First-principles data

CdO4U (space group No. 166), ε_biax = +1.5% in the (0001) plane
functional: DFT-r2SCAN
remark: without LO-TO splitting
highest-frequency Γ mode without LO–TO splitting: 666 cm-1

Cu7In (space group No. 225)
functional: PET-OMAD-S (machine-learned potential)
remark: without LO-TO splitting
highest-frequency Γ mode without LO–TO splitting: 257 cm-1

CsRbNa2S2 (space group P4mm)
functional: DFT-PBEsol
remark: without LO-TO splitting
highest-frequency Γ mode without LO–TO splitting: 221 cm-1

tin(IV) fluoride (space group No. 141)
functional: DFT-r2SCAN
remark: without LO-TO splitting
highest-frequency Γ mode without LO–TO splitting: 589 cm-1